Simulation summary

CsKSn4Cl10 (I422) was studied in DFT-PBE, where its unit cell volume equals 1008 Å³ and its number of atoms in the cell equals 32.

ScTiN2 (P-3m1) was studied in DFT-PBEsol, where its unit cell volume equals 121.5 Å³ and its number of atoms in the cell equals 12.

Within LAK, beta-LiPb is found to have a unit cell volume (2 atoms) of 48.18 Å³.

Within DFT-PBEsol, Ba2MgBi2 (Cmc2_1) is found to have a unit cell volume of 777.5 Å³ and a number of formula units Z of 4.

TiNbAl2 (P4/mmm) was studied in DFT-r2SCAN, where its unit cell volume equals 65.12 Å³ and its number of atoms in the cell equals 4.

Within MACE-MPA-0 (machine-learned potential), MnFeCo3Pt3 (P4mm) is found to have a unit cell volume (8 atoms) of 107.3 Å³ and a volume per atom of 13.41 Å³.

Within revPBE+D3(BJ), GaAlSb2 (P-4m2) is found to have a unit cell volume (4 atoms) of 113.8 Å³.

Na2AlF5 (P4/mmm) was studied in PET-MAD-S 1.6+D3(BJ) (machine-learned potential), where its unit cell volume (Z = 1) equals 103.1 Å³.